Calculated properties

monoclinic Eu₅Li₂O₈ (space group C2/m)
functional: r²SCAN
B_0: 126 GPa

orthorhombic SnIr₂B (space group Pmmn)
functional: r²SCAN
B_0: 218 GPa

hexagonal CaAs₂O₆ (space group P6₃/mcm)
functional: r²SCAN
B_0: 133 GPa

Y3AgIn5 (space group P-62m)
functional: r²SCAN
B_0: 68 GPa

AuCu3-type YTl3 (space group Pm-3m)
functional: r²SCAN
B_0: 54 GPa

monoclinic Ni₃Sb₂Se₂ (space group C2/m)
functional: r²SCAN
B_0: 93 GPa

BaMg4In2 (space group R-3m)
functional: r²SCAN
B_0: 35 GPa

Li5Al4 (space group P-3m1)
functional: r²SCAN
B_0: 43 GPa